Computed values

Task: estimate the HSE result for neutral V<sub>K</sub> in K<sub>2</sub>HfPoO<sub>6</sub> (Fm-3m, no. 225) (30-atom supercell, referenced to the pure elements) (remark: doubtful: it includes the strain energy of another functional's geometry).
Answer: formation energy 5.61 eV

Q: What does r²SCAN+U give for YMnAlO5 (Pbam)?
A: The hole mass (along b) is 2.5 m_e, the hole mass (along a) is 4.0 m_e and the hole mass (along c) is 16 m_e.

Task: estimate the r²SCAN result for Ru<sub>Ti</sub> in Heusler TiCo<sub>2</sub>Al (site fraction 1/8).
Answer: substitution energy 1.41 eV

Task: estimate the r²SCAN+rVV10 result for BaLa<sub>2</sub>Te<sub>4</sub> (barium lanthanum telluride) (Pnma, no. 62).
Answer: electron mass (along b) 0.46 m_e, electron mass (along c) 0.59 m_e and electron mass (along a) 0.70 m_e

Task: estimate the r²SCAN+U result for CeCr(BO<sub>3</sub>)<sub>2</sub> (R-3, no. 148) (T = 600 K).
Answer: lattice thermal conductivity 3.5 W/(m K), isotopically pure lattice thermal conductivity 3.5 W/(m K), lattice thermal conductivity in 100 nm grains 2.8 W/(m K), lattice thermal diffusivity 1.1 mm²/s, isochoric heat capacity 3.22 MJ/(m³ K) and heat capacity weighted anharmonic linewidth percent of frequency 3.5

Task: estimate the HSE result for Sr<sub>10</sub>Mg<sub>2</sub>Fe<sub>3</sub>Mo<sub>5</sub>O<sub>30</sub> (P-1, no. 2).
Answer: calculated band gap 0.83 eV

Task: estimate the r²SCAN+rVV10 result for K2NaScCl6 (P21/c).
Answer: electron effective mass 13.00 m_e

Task: estimate the PBEsol+DMFT result for the Co-Pt-Ni compound Co<sub>3</sub>Pt<sub>3</sub>Ni<sub>2</sub> (Fmmm, no. 69).
Answer: largest lasting moment of a d shell in the paramagnet 1.789 μB and largest instantaneous moment of a d shell 1.978 μB

Q: What does r²SCAN give for ErBi<sub>2</sub>O<sub>4</sub>Cl (P4/mmm, no. 123) (T = 300 K)?
A: The cubic forces at classical thermal displacements percent of harmonic is 15, the four phonon percent of heat carrying phonons scattering is 8 and the tunnelling percent of conductivity is 3.

Q: What does MACE-MPA-0 (machine-learned potential) give for Ni<sub>2</sub>B (nickel boride) (P-62m, no. 189)?
A: The lowest optical phonon at the zone centre (negative if imaginary) is 52.76 cm⁻¹.

Q: What does r²SCAN+rVV10 shifted to the HSE06 gap give for Gd<sub>2</sub>GeCl<sub>2</sub> (P-3m1, no. 164)?
A: The refractive index at long wavelengths is 3.47, the electronic permittivity is 12.0, the refractive index at 589 nm is 2.48, the birefringence at long wavelengths is 1.081, the birefringence at 589 nm is 1.234 and the onset of direct absorption at 1 per μm is 0.81 eV.

Task: estimate the PBE0 result for NaCl-type LaTe.
Answer: isotropic shear modulus 21.7 GPa, isotropic Young's modulus 58.1 GPa, isotropic Poisson's ratio 0.341, elastic constant C11 153 GPa, elastic constant C12 15.4 GPa and elastic constant C13 15.4 GPa

Task: estimate the r²SCAN+rVV10 shifted to the HSE06 gap result for Rb<sub>2</sub>Hg<sub>3</sub>Se<sub>4</sub> (rubidium mercury selenide) (Ibam, no. 72).
Answer: calculated onset above band gap 0.27 eV, onset of direct absorption at 10 per μm 3.07 eV, direct absorption at 589 nm 0.00 per μm and efficiency of an ideal solar cell 0.5 μm thick by direct absorption 14.2 %

Task: estimate the r²SCAN+U result for Ga<sub>2</sub>V<sub>3</sub>O<sub>8</sub> (gallium vanadium oxide) (C2/c, no. 15).
Answer: volume 10.8 Å³/atom

Task: estimate the r²SCAN result for Sr2Mg2Au (C2/c).
Answer: shear modulus 10.8 GPa, Young's modulus 28.7 GPa, Poisson ratio 0.34, density 4.54 g/cm³, hydrostatic bulk modulus 27.9 GPa and universal anisotropy index 2.3

Task: estimate the r²SCAN shifted to the HSE06 gap result for SrRuO<sub>3</sub> (strontium ruthenium oxide) (P6<sub>3</sub>mc, no. 186).
Answer: refractive index at long wavelengths 2.72, electronic permittivity 7.43, birefringence at long wavelengths 1.511, birefringence at 589 nm 1.528, onset of direct absorption at 1 per μm 1.91 eV and calculated onset above band gap 0.61 eV

Task: estimate the r²SCAN result for the Mo-Ni-Cu compound MoNi<sub>6</sub>Cu (P4/mmm, no. 123).
Answer: volume 11.1 Å³/atom

Task: estimate the r²SCAN+U result for BaVF<sub>5</sub> (barium vanadium fluoride) (C2/c, no. 15).
Answer: field gradient Vzz (Ba) 2.05 ×10²¹ V/m², field gradient's asymmetry (Ba) 0.89, quadrupole coupling size (Ba) 11.7 MHz, highest NQR line (Ba) 6.58 MHz, field gradient Vzz (V) 5.62 ×10²¹ V/m² and field gradient's asymmetry (V) 0.96

Q: What does r²SCAN and r²SCAN+rVV10 give for C<sub>4</sub>H<sub>10</sub>Hg<sub>2</sub>O<sub>6</sub>P<sub>2</sub> (P2<sub>1</sub>/c, no. 14)?
A: The static dielectric constant is 6.1.

Q: What does r²SCAN with HSE06 band edges give for Y<sub>i</sub> in gamma-Y<sub>2</sub>Si<sub>2</sub>O<sub>7</sub> (remark: further charges may be stable)?
A: The transition level above valence band (+3/+2) is 4.03 eV, the transition level below conduction band (+3/+2) is 2.70 eV, the transition level above valence band (+2/+1) is 5.05 eV and the transition level below conduction band (+2/+1) is 1.67 eV.

Q: What does HSE give for CsMn(SeO4)2 (C2/m)?
A: The calculated band gap is 2.81 eV.

Q: What does r²SCAN shifted to the HSE06 gap give for ordered Cd<sub>0.5</sub>Zn<sub>0.5</sub>GeP<sub>2</sub> (I-4, no. 82)?
A: The refractive index at long wavelengths is 3.16, the electronic permittivity is 9.98, the refractive index at 589 nm is 3.72, the birefringence at long wavelengths is 0.025, the birefringence at 589 nm is 0.077 and the onset of direct absorption at 1 per μm is 1.99 eV.

Q: What does r²SCAN give for the (001) surface of Sr-Zn-In compound Sr<sub>3</sub>Zn<sub>3</sub>In (Cmcm, no. 63) (terminated by a half layer of SrZn over Sr)?
A: The tensile surface stress averaged over directions is 0.0 N/m.

Task: estimate the r²SCAN result for Sc<sub>3</sub>Mo<sub>2</sub>Ge<sub>4</sub> (scandium molybdenum germanide) (Pnma, no. 62).
Answer: states at the Fermi level 0.59 per eV per atom

Q: What does r²SCAN give for Cd 3d core-level photoemission in defect chalcopyrite CdIn<sub>2</sub>Te<sub>4</sub> (reference: cadmium, in space group 194)?
A: The binding energy from the valence band top is 404.65 eV, the binding energy shift is -0.55 eV, the initial state part of the shift is -1.30 eV and the screening part of the shift is 0.75 eV.

Q: What does r²SCAN+rVV10 give for a film of orthorhombic Zr<sub>3</sub>AlN(021) on tetragonal GeO<sub>2</sub>(110)?
A: The shortest distance across is 1.84 Å and the interface dipole is -1.56 eV.

Q: What does r²SCAN+U give for SrVO<sub>3</sub> (strontium vanadium oxide) (P4/mbm, no. 127)?
A: The quadrupole coupling size (V) is 3.82 MHz and the highest NQR line (V) is 0.797 MHz.

Task: estimate the r²SCAN result for Ba<sub>6</sub>CeO<sub>8</sub> (barium cerium oxide) (Fm-3m, no. 225).
Answer: electrons per atom (filled shells, O 2p) 5.2 and band centre from the valence band top (filled shells, O 2p) -0.99 eV

Q: What does r²SCAN give for MnCoSb2 (Pmma)?
A: The calculated band gap with spin-orbit coupling is 0.00 eV.

Task: estimate the HSE result for K<sub>3</sub>Pu<sub>2</sub>VS<sub>6</sub> (potassium plutonium vanadium sulfide) (C2/m, no. 12).
Answer: calculated band gap 0.98 eV

Task: estimate the r²SCAN+rVV10 result for C<sub>13</sub>H<sub>13</sub>ClN<sub>4</sub>O (P-1, no. 2).
Answer: quadrupole coupling size (Cl) 67.9 MHz and highest NQR line (Cl) 34.4 MHz

Q: What does PET-OMat-S (machine-learned potential) give for KB<sub>3</sub>S<sub>5</sub> (P1, no. 1)?
A: The lowest optical phonon at the zone centre (negative if imaginary) is 63.08 cm⁻¹.